Simulation summary

ScZn3AlO6 (R3m, no. 160) | rigid-ion Morse (force field) | unit cell volume (hexagonal axes) 363.2 Å³ | number of formula units Z 3